First-principles data

Ba2SiO4 (space group P21/m), at 300 K by r2SCAN => median mean free path of heat carriers 9.1 nm, thermal-conductivity-weighted median phonon group velocity 1.9 km/s, τ_median of heat-conducting phonons 3.8 ps